DFT results

Task: estimate the HSE06 + spin-orbit coupling result for p-type transport in MoO3 (space group No. 7).
Answer: Seebeck coefficient at 300 K and a carrier concentration of 1e+18 cm⁻³ 650 μV/K, Seebeck coefficient at 300 K and a carrier concentration of 1e+19 cm⁻³ 452 μV/K, Seebeck coefficient at 300 K and a carrier concentration of 1e+20 cm⁻³ 254 μV/K and Seebeck coefficient at 300 K and a carrier concentration of 1e+21 cm⁻³ 67 μV/K

Task: estimate the r²SCAN + spin-orbit coupling result for electron transport in scheelite-type YVO4 (space group No. 88).
Answer: Seebeck coefficient at 300 K and a carrier concentration of 1e+18 cm⁻³ -716 μV/K, Seebeck coefficient at 300 K and a carrier concentration of 1e+19 cm⁻³ -518 μV/K, Seebeck coefficient at 300 K and a carrier concentration of 1e+20 cm⁻³ -324 μV/K and Seebeck coefficient at 300 K and a carrier concentration of 1e+21 cm⁻³ -160 μV/K

Q: What does HSE06 + spin-orbit coupling give for electrons in K3CaHP2O8 (space group C2/m)?
A: The Seebeck coefficient at 300 K and a carrier concentration of 1e+18 cm⁻³ is -407 μV/K, the Seebeck coefficient at 300 K and a carrier concentration of 1e+19 cm⁻³ is -216 μV/K and the Seebeck coefficient at 300 K and a carrier concentration of 1e+20 cm⁻³ is -70 μV/K.

Task: estimate the r²SCAN + spin-orbit coupling result for electron transport in Na5GaGe2 (space group No. 11) (remark: The undoped crystal's own electrons and holes change the coefficient by 10 μV/K or more up to 10¹⁸ per cm³ at 600 K and up to 10¹⁹ at 900 K, and the second set's often at heavier doping and lower temperature too. Those values hang on the gap, and on giving electrons and holes the same relaxation time. r2SCAN usually makes a gap too narrow. HSE06 gives these bands a gap of 0.38 eV).
Answer: Seebeck coefficient at 300 K and a carrier concentration of 1e+18 cm⁻³ -259 μV/K, Seebeck coefficient at 300 K and a carrier concentration of 1e+19 cm⁻³ -103 μV/K, Seebeck coefficient at 300 K and a carrier concentration of 1e+20 cm⁻³ -90 μV/K and Seebeck coefficient at 300 K and a carrier concentration of 1e+21 cm⁻³ -40 μV/K

Q: What does HSE06 + spin-orbit coupling give for electron transport in Ag5(AsO4)F2 (space group No. 38)?
A: The Seebeck coefficient at 300 K and a carrier concentration of 1e+18 cm⁻³ is -363 μV/K, the Seebeck coefficient at 300 K and a carrier concentration of 1e+19 cm⁻³ is -177 μV/K and the Seebeck coefficient at 300 K and a carrier concentration of 1e+20 cm⁻³ is -52 μV/K.

Q: What does HSE06 + spin-orbit coupling give for electron transport in CaAg2Te2 (space group No. 164)?
A: The Seebeck coefficient at 300 K and a carrier concentration of 1e+18 cm⁻³ is -254 μV/K, the Seebeck coefficient at 300 K and a carrier concentration of 1e+19 cm⁻³ is -95 μV/K and the Seebeck coefficient at 300 K and a carrier concentration of 1e+20 cm⁻³ is -27 μV/K.

Q: What does HSE06 + spin-orbit coupling give for electron transport in Ag2In2TeS3 (space group No. 5)?
A: The Seebeck coefficient at 300 K and a carrier concentration of 1e+18 cm⁻³ is -249 μV/K, the Seebeck coefficient at 300 K and a carrier concentration of 1e+19 cm⁻³ is -91 μV/K and the Seebeck coefficient at 300 K and a carrier concentration of 1e+20 cm⁻³ is -25 μV/K.

Task: estimate the HSE06 + spin-orbit coupling result for electron transport in AgMgAlF6 (space group No. 163).
Answer: Seebeck coefficient at 300 K and a carrier concentration of 1e+18 cm⁻³ -424 μV/K, Seebeck coefficient at 300 K and a carrier concentration of 1e+19 cm⁻³ -231 μV/K and Seebeck coefficient at 300 K and a carrier concentration of 1e+20 cm⁻³ -77 μV/K

Task: estimate the r²SCAN + spin-orbit coupling result for p-type transport in scrutinyite-type SnO2.
Answer: Seebeck coefficient at 300 K and a carrier concentration of 1e+18 cm⁻³ 811 μV/K, Seebeck coefficient at 300 K and a carrier concentration of 1e+19 cm⁻³ 612 μV/K, Seebeck coefficient at 300 K and a carrier concentration of 1e+20 cm⁻³ 416 μV/K and Seebeck coefficient at 300 K and a carrier concentration of 1e+21 cm⁻³ 236 μV/K

Q: What does HSE06 + spin-orbit coupling give for electron transport in NaCl-type NaI?
A: The Seebeck coefficient at 300 K and a carrier concentration of 1e+18 cm⁻³ is -326 μV/K, the Seebeck coefficient at 300 K and a carrier concentration of 1e+19 cm⁻³ is -146 μV/K and the Seebeck coefficient at 300 K and a carrier concentration of 1e+20 cm⁻³ is -39 μV/K.

Task: estimate the r²SCAN + spin-orbit coupling result for electron transport in MgB2O4 (space group No. 15).
Answer: Seebeck coefficient at 300 K and a carrier concentration of 1e+18 cm⁻³ -423 μV/K, Seebeck coefficient at 300 K and a carrier concentration of 1e+19 cm⁻³ -231 μV/K and Seebeck coefficient at 300 K and a carrier concentration of 1e+20 cm⁻³ -79 μV/K

Task: estimate the r²SCAN + spin-orbit coupling result for electron transport in TiGeTe6 (space group No. 12) (remark: The undoped crystal's own electrons and holes change the coefficient by 10 μV/K or more up to 10¹⁹ per cm³ at 600 K and up to 10²⁰ at 900 K, and the second set's often at heavier doping and lower temperature too. Those values hang on the gap, and on giving electrons and holes the same relaxation time. r2SCAN usually makes a gap too narrow. HSE06 gives these bands a gap of 0.48 eV).
Answer: Seebeck coefficient at 300 K and a carrier concentration of 1e+18 cm⁻³ -464 μV/K, Seebeck coefficient at 300 K and a carrier concentration of 1e+19 cm⁻³ -276 μV/K, Seebeck coefficient at 300 K and a carrier concentration of 1e+20 cm⁻³ -134 μV/K and Seebeck coefficient at 300 K and a carrier concentration of 1e+21 cm⁻³ -25 μV/K

Task: estimate the r²SCAN + spin-orbit coupling result for electron transport in Cd4TeSe3 (space group No. 215).
Answer: Seebeck coefficient at 300 K and a carrier concentration of 1e+18 cm⁻³ -197 μV/K and Seebeck coefficient at 300 K and a carrier concentration of 1e+19 cm⁻³ -65 μV/K

Q: What does r²SCAN + spin-orbit coupling give for electrons in Nb2Co2InSb (space group I-42d) (remark: The undoped crystal's own electrons and holes change the coefficient by 10 μV/K or more up to 10¹⁸ per cm³ at 600 K and up to 10¹⁹ at 900 K, and the second set's often at heavier doping and lower temperature too. Those values hang on the gap, and on giving electrons and holes the same relaxation time. HSE06 gives these bands a gap of 0.89 eV)?
A: The Seebeck coefficient at 300 K and a carrier concentration of 1e+18 cm⁻³ is -616 μV/K, the Seebeck coefficient at 300 K and a carrier concentration of 1e+19 cm⁻³ is -420 μV/K, the Seebeck coefficient at 300 K and a carrier concentration of 1e+20 cm⁻³ is -236 μV/K and the Seebeck coefficient at 300 K and a carrier concentration of 1e+21 cm⁻³ is -89 μV/K.

Task: estimate the r²SCAN + spin-orbit coupling result for p-type transport in Cs2Pb(NO3)2Cl2 (space group No. 141).
Answer: Seebeck coefficient at 300 K and a carrier concentration of 1e+18 cm⁻³ 472 μV/K, Seebeck coefficient at 300 K and a carrier concentration of 1e+19 cm⁻³ 274 μV/K and Seebeck coefficient at 300 K and a carrier concentration of 1e+20 cm⁻³ 86 μV/K

Task: estimate the r²SCAN + spin-orbit coupling result for electrons in AgInSe2 (space group R-3m) (remark: The undoped crystal's own electrons and holes change the coefficient by 10 μV/K or more up to 10²⁰ per cm³ at 300 K, up to 10²⁰ at 600 K and up to 10²⁰ at 900 K, and the second set's often at heavier doping and lower temperature too. Those values, of which some even have their sign reversed, hang on the overlap, and on giving electrons and holes the same relaxation time. r2SCAN can close a real gap. HSE06 gives these bands a gap of 0.15 eV).
Answer: Seebeck coefficient at 300 K and a carrier concentration of 1e+18 cm⁻³ 33 μV/K, Seebeck coefficient at 300 K and a carrier concentration of 1e+19 cm⁻³ 31 μV/K, Seebeck coefficient at 300 K and a carrier concentration of 1e+20 cm⁻³ 8 μV/K and Seebeck coefficient at 300 K and a carrier concentration of 1e+21 cm⁻³ -20 μV/K

Q: What does r²SCAN + spin-orbit coupling give for p-type transport in Sc2GeS4 (space group No. 62)?
A: The Seebeck coefficient at 300 K and a carrier concentration of 1e+18 cm⁻³ is 435 μV/K, the Seebeck coefficient at 300 K and a carrier concentration of 1e+19 cm⁻³ is 244 μV/K and the Seebeck coefficient at 300 K and a carrier concentration of 1e+20 cm⁻³ is 96 μV/K.

Q: What does HSE06 + spin-orbit coupling give for p-type transport in Ce(AsO4)F (space group No. 62)?
A: The Seebeck coefficient at 300 K and a carrier concentration of 1e+18 cm⁻³ is 620 μV/K, the Seebeck coefficient at 300 K and a carrier concentration of 1e+19 cm⁻³ is 423 μV/K, the Seebeck coefficient at 300 K and a carrier concentration of 1e+20 cm⁻³ is 231 μV/K and the Seebeck coefficient at 300 K and a carrier concentration of 1e+21 cm⁻³ is 79 μV/K.

Q: What does HSE06 + spin-orbit coupling give for p-type transport in Bi2(SeO3)2(SeO4) (space group No. 15)?
A: The Seebeck coefficient at 300 K and a carrier concentration of 1e+18 cm⁻³ is 661 μV/K, the Seebeck coefficient at 300 K and a carrier concentration of 1e+19 cm⁻³ is 463 μV/K, the Seebeck coefficient at 300 K and a carrier concentration of 1e+20 cm⁻³ is 270 μV/K and the Seebeck coefficient at 300 K and a carrier concentration of 1e+21 cm⁻³ is 104 μV/K.

Q: What does r²SCAN + spin-orbit coupling give for p-type transport in Sr2Bi (space group No. 139) (remark: The undoped crystal's own electrons and holes change the coefficient by 10 μV/K or more up to 10²⁰ per cm³ at 300 K, up to 10²¹ at 600 K and up to 10²¹ at 900 K, and the second set's often at heavier doping and lower temperature too. Those values, of which some even have their sign reversed, hang on the overlap, and on giving electrons and holes the same relaxation time. r2SCAN can close a real gap. HSE06 gives these bands no gap)?
A: The Seebeck coefficient at 300 K and a carrier concentration of 1e+19 cm⁻³ is 11 μV/K, the Seebeck coefficient at 300 K and a carrier concentration of 1e+20 cm⁻³ is 25 μV/K and the Seebeck coefficient at 300 K and a carrier concentration of 1e+21 cm⁻³ is 9 μV/K.

Task: estimate the HSE06 + spin-orbit coupling result for p-type transport in Rh2O3(II)-type Al2O3.
Answer: Seebeck coefficient at 300 K and a carrier concentration of 1e+18 cm⁻³ 618 μV/K, Seebeck coefficient at 300 K and a carrier concentration of 1e+19 cm⁻³ 422 μV/K, Seebeck coefficient at 300 K and a carrier concentration of 1e+20 cm⁻³ 237 μV/K and Seebeck coefficient at 300 K and a carrier concentration of 1e+21 cm⁻³ 115 μV/K

Q: What does r²SCAN + spin-orbit coupling give for electron transport in Sr3Al2Sn2 (space group No. 71) (remark: The undoped crystal's own electrons and holes change the coefficient by 10 μV/K or more up to 10²¹ per cm³ at 300 K, up to 10²¹ at 600 K and up to 10²¹ at 900 K, and the second set's often at heavier doping and lower temperature too. Those values hang on the overlap, and on giving electrons and holes the same relaxation time. r2SCAN can close a real gap. HSE06 gives these bands no gap)?
A: The Seebeck coefficient at 300 K and a carrier concentration of 1e+18 cm⁻³ is -2 μV/K, the Seebeck coefficient at 300 K and a carrier concentration of 1e+19 cm⁻³ is -2 μV/K, the Seebeck coefficient at 300 K and a carrier concentration of 1e+20 cm⁻³ is -2 μV/K and the Seebeck coefficient at 300 K and a carrier concentration of 1e+21 cm⁻³ is -1 μV/K.

Q: What does r²SCAN + spin-orbit coupling give for p-type transport in ScNbO4 (space group No. 30) (remark: The holes are so heavy that they may hop rather than move in bands, which the calculation assumes)?
A: The Seebeck coefficient at 300 K and a carrier concentration of 1e+18 cm⁻³ is 766 μV/K, the Seebeck coefficient at 300 K and a carrier concentration of 1e+19 cm⁻³ is 568 μV/K, the Seebeck coefficient at 300 K and a carrier concentration of 1e+20 cm⁻³ is 370 μV/K and the Seebeck coefficient at 300 K and a carrier concentration of 1e+21 cm⁻³ is 178 μV/K.

Task: estimate the HSE06 + spin-orbit coupling result for p-type transport in CdIn2GeN4 (space group No. 121).
Answer: Seebeck coefficient at 300 K and a carrier concentration of 1e+18 cm⁻³ 581 μV/K, Seebeck coefficient at 300 K and a carrier concentration of 1e+19 cm⁻³ 390 μV/K, Seebeck coefficient at 300 K and a carrier concentration of 1e+20 cm⁻³ 239 μV/K and Seebeck coefficient at 300 K and a carrier concentration of 1e+21 cm⁻³ 130 μV/K